| formula | symmetry | functional | result |
|---|---|---|---|
| Hf3Zn4Al2 | C2/m | r2SCAN | plasma frequency 3.99 eV; rms Fermi velocity 5.21 ×10⁵ m/s; resistivity times mean free path 17.2 ×10⁻¹⁶ Ω m²; lowest plasma frequency 3.17 eV; highest plasma frequency 5.15 eV; resistivity times mean free path along best axis 12.0 ×10⁻¹⁶ Ω m² |
| tetragonal LaFe2SiP | No. 107 | r2SCAN | plasma frequency 2.19 eV; rms Fermi velocity 2.82 ×10⁵ m/s; resistivity times mean free path 32.2 ×10⁻¹⁶ Ω m²; lowest plasma frequency 1.80 eV; highest plasma frequency 2.81 eV; resistivity times mean free path along best axis 21.7 ×10⁻¹⁶ Ω m² |
| Ca2Pd7P4 | Pmn21 | r2SCAN | plasma frequency 2.19 eV; rms Fermi velocity 2.52 ×10⁵ m/s; resistivity times mean free path 27.9 ×10⁻¹⁶ Ω m²; lowest plasma frequency 1.89 eV; highest plasma frequency 2.56 eV; resistivity times mean free path along best axis 20.9 ×10⁻¹⁶ Ω m² |
| cubic LaYPd4 | No. 216 | r2SCAN | plasma frequency 2.88 eV; rms Fermi velocity 4.79 ×10⁵ m/s; resistivity times mean free path 30.4 ×10⁻¹⁶ Ω m² |